Task: estimate the r2SCAN+rVV10 result for Ba₂TmCl₇ (space group P2₁/c, no. 14) (remark: 4f moments left out).
Answer: magnetic moment 0.00 μB/formula unit

Q: What does r2SCAN give for YCoGa₂ (space group Cmmm, no. 65)?
A: The magnetic moment is 0.00 μB/formula unit.

Q: What does HLE17 give for CaMgV₄O₁₀ (space group Amm2, no. 38) (remark: another spin order may be lower)?
A: The magnetic moment is 4.0 μB/formula unit.

Q: What does r2SCAN give for InZr₃N₂ (space group P-6m2, no. 187)?
A: The magnetic moment is 0.00 μB/formula unit.

Q: What does r2SCAN give for Yb₃B₅O₁₂ (space group Pmna, no. 53) (remark: the magnetic order is undecided)?
A: The magnetic moment is 3.0 μB/formula unit.

Task: estimate the PBEsol result for CaCu3Si2Ge2O12 (space group C2/m) (remark: another spin order may be lower).
Answer: magnetic moment 3.0 μB/formula unit

Task: estimate the r2SCAN result for NiCu₁₇P₉ (space group I-4m2, no. 119).
Answer: magnetic moment 0.00 μB/formula unit

Q: What does r2SCAN give for Na₂MgPb (space group P4/nmm, no. 129)?
A: The magnetic moment is 0.00 μB/formula unit.

Task: estimate the r2SCAN+U result for Co2V2O7 (space group P21/c).
Answer: magnetic moment 0.00 μB/formula unit

Task: estimate the TASK result for Rb₂MnPbS₄ (space group I-42m, no. 121) (remark: not the ground state).
Answer: magnetic moment 0.00 μB/formula unit

Task: estimate the r2SCAN result for Sc₂TiAlN (space group P4/mmm, no. 123).
Answer: magnetic moment 0.00 μB/formula unit

Q: What does PBEsol give for NbTa₂TiO₈ (space group P-1, no. 2)?
A: The magnetic moment is 0.20 μB/formula unit.

Q: What does r2SCAN give for Mn₂SbAs (space group P-6m2, no. 187)?
A: The magnetic moment is 7.47 μB/formula unit.

Q: What does HSE06+D3 give for Zn(NH₃)I (space group C2/m, no. 12)?
A: The magnetic moment is 0.00 μB/formula unit.

Q: What does r2SCAN give for Cu2Ti3O8 (space group C2/m)?
A: The magnetic moment is 0.00 μB/formula unit.

Q: What does r2SCAN+U+rVV10 give for Fr₃TiCl₆ (space group C2/c, no. 15)?
A: The magnetic moment is 1.0 μB/formula unit.

Task: estimate the PBEsol result for LaB₂O₄Cl (space group P-1, no. 2).
Answer: magnetic moment 0.00 μB/formula unit

Task: estimate the r2SCAN+U result for NiIn2GeO6 (space group P21/c).
Answer: magnetic moment 0.00 μB/formula unit

Task: estimate the r2SCAN+rVV10 result for CsBaI₃ (space group Cmcm, no. 63).
Answer: magnetic moment 0.00 μB/formula unit

Task: estimate the HSEsol result for Mg₁₂Cd₄Te₁₅S (space group R3m, no. 160).
Answer: magnetic moment 0.00 μB/formula unit

Q: What does r2SCAN give for ReCoP (space group Pnma, no. 62)?
A: The magnetic moment is 1.0 μB/formula unit.

Task: estimate the HSE06 result for FeCoZn (space group I4mm, no. 107).
Answer: magnetic moment 5.04 μB/formula unit

Q: What does r2SCAN give for Mn7C3 (space group Pnma)?
A: The magnetic moment is 0.00 μB/formula unit.

Q: What does r2SCAN give for Lu3TaN4 (space group Pm-3m)?
A: The magnetic moment is 0.00 μB/formula unit.

Q: What does LDA give for Co3PtCu2 (space group Amm2) (remark: another spin order may be lower)?
A: The magnetic moment is 5.22 μB/formula unit.

Q: What does r2SCAN+rVV10 give for Cs₂WO₄ (space group Fddd, no. 70)?
A: The magnetic moment is 0.00 μB/formula unit.

Q: What does PBE+U give for Li₂MnVF₁₀ (space group P-1, no. 2) (remark: another spin order may be lower)?
A: The magnetic moment is 4.00 μB/formula unit.

Task: estimate the r2SCAN result for NaLaGeSe4 (space group P21).
Answer: magnetic moment 0.00 μB/formula unit

Q: What does r2SCAN give for CsAgF₂ (space group P4/mmm, no. 123)?
A: The magnetic moment is 0.00 μB/formula unit.

Task: estimate the r2SCAN result for Nb₃Mo₅ (space group P4/mmm, no. 123).
Answer: magnetic moment 0.00 μB/formula unit

Task: estimate the PBE result for NbC₂ (space group P6/mmm, no. 191).
Answer: magnetic moment 0.00 μB/formula unit

Q: What does r2SCAN give for Sr(HF₂)F (space group P4/nmm, no. 129)?
A: The magnetic moment is 0.00 μB/formula unit.